{"formula": "Li₄V₂(HPO₄)₃(PO₄)", "sg": "P1, No. 1", "xc": "r2SCAN+U", "vanadium 3d density of states at the Fermi energy per eV per vanadium atom": 3.81, "hydrogen 1s density of states at the Fermi energy per eV per hydrogen atom": 0.002, "phosphorus 3p density of states at the Fermi energy per eV per phosphorus atom": 0.026, "oxygen 2p density of states at the Fermi energy per eV per oxygen atom": 0.061}